{"compound": "CaSb₄Te₇", "space_group": "#164", "method": "HSE06 with spin–orbit coupling", "ratio of a-axis electrical conductivity to relaxation time at 300 K without doping [×10¹⁸ per Ω m s]": 0.035, "ratio of a-axis electrical conductivity to relaxation time at 600 K without doping [×10¹⁸ per Ω m s]": 0.46, "ratio of a-axis electrical conductivity to relaxation time at 900 K without doping [×10¹⁸ per Ω m s]": 1.4}
{"compound": "CaB2C2", "space_group": "I4/mcm", "system": "P on C's site, in the growth that favours it most", "method": "r2SCAN with HSE06 band edges", "formation energy at the VBM for charge state +1 [eV]": 1.61, "formation energy at the VBM for charge state 0 [eV]": 2.58}
{"compound": "Y2MoO2", "space_group": "I4/mmm", "method": "rMS-RPBEl", "maximum site-projected spin moment [μ_B]": 3.018}
{"compound": "MoWCu₂Sr₄O₁₂", "space_group": "#83", "method": "r2SCAN+U", "electric field gradient (EFG) V_zz at molybdenum nuclei [×10²¹ V/m²]": -3.03, "EFG asymmetry parameter η at the Mo site": 0.14, "unsigned quadrupole coupling constant (QCC) of Mo [MHz]": 1.61, "highest pure quadrupole resonance frequency of molybdenum [MHz]": 0.482}
{"compound": "Sn5PSe4", "space_group": "I4/mmm", "method": "r2SCAN+rVV10", "number of electrons in occupied 5s states per Sn atom": 1.8, "Sn 5s-band center vs. E_F (occupied states) [eV]": -6.13, "number of electrons in occupied 5p states per Sn atom": 1.8, "number of electrons in occupied 3p states per P atom": 3.7, "P 3p-band center vs. E_F (occupied states) [eV]": -3.01, "number of electrons in occupied 4p states per Se atom": 4.5}
{"compound": "SnO₂(100) on AlAs(110)", "method": "r2SCAN+rVV10 with HSE06 band edges", "valence band step from the substrate to the film [eV]": -2.93, "conduction band step from the substrate to the film [eV]": -2.06}
{"compound": "ZrHfSbAs", "space_group": "#164", "method": "HSE06 hybrid DFT", "calculated bandgap [eV]": 0.00}
{"compound": "PtSrSb", "space_group": "#187", "method": "DFT-LDA", "E_form [eV/atom]": -0.95}
{"compound": "Mn5Si3-type pentaniobium trisilicide", "system": "neutral Nb vacancy defect, Wyckoff 4d, x = 1/3, y = 2/3, z = 0, niobium-rich growth", "method": "r2SCAN meta-GGA", "unrelaxed defect formation energy [eV]": 2.97, "Δμ_tot [μ_B]": 0.0}
{"compound": "CuGdO₂", "space_group": "#194", "method": "GGA-PBEsol", "electron band mass [m₀]": 3.83}
{"compound": "InMgY", "space_group": "#189", "method": "r2SCAN meta-GGA", "one-dimensional rms displacement of Y atoms at 0 K [Å]": 0.042, "one-dimensional rms displacement of Mg atoms at 0 K [Å]": 0.060, "one-dimensional rms displacement of In atoms at 0 K [Å]": 0.039}
{"compound": "Au2AgNiIn2", "space_group": "C2", "method": "PET-OMat-S (machine-learned potential)", "lowest optical phonon frequency at Γ (imaginary shown as negative) [cm^-1]": 27.18}